First-principles data

tetragonal TiMn in P4/nmm | PBEsol+DMFT | electronic heat capacity coefficient γ 7.948 mJ/(mol K²)
orthorhombic Ti$_4$Co$_3$Cu in Pmmm, under +4.5% shear between [100] and [010] | PBEsol+DMFT | electronic heat capacity coefficient γ 31.392 mJ/(mol K²)